formula	space group	method	remark	result
MnCo₂As	Cmcm	r²SCAN	-	magnetic moment 0.00 μB/formula unit
Sr₆AlSb₂	P-62m	r2SCAN+rVV10	-	magnetic moment per formula unit 1.0 μB
B1 YTe	-	r2SCAN+rVV10	-	total magnetic moment per formula unit 0.00 μB
VCdI₄	C2/m	rev-vdW-DF2	other calculations of this phase find no net moment	total spin moment per formula unit 3.00 μB